Q: What does r²SCAN+rVV10 give for 1T-chromium diselenide?
A: The K_0 is 49 GPa.